DFT results

[LDA] CaYIrRh3 (R3m) (remark: doubtful: it includes the strain energy of another functional's geometry): CaYIr₄–CaYRh₄ mixing energy (F4̄3m endmembers as reference) = -5.742 meV per atom